Calculated properties

Task: estimate the DFT-r2SCAN result for Pd3Cu13 in #38.
Answer: heat of formation -0.1 eV per atom

Task: estimate the DFT-r2SCAN result for VCr2 in #227.
Answer: heat of formation 0.2 eV per atom

Task: estimate the DFT-r2SCAN result for K2Sn2Se3 in I213.
Answer: heat of formation -0.9 eV per atom

Task: estimate the DFT-r2SCAN result for K2BaMo2O8 in #166.
Answer: heat of formation -2.5 eV per atom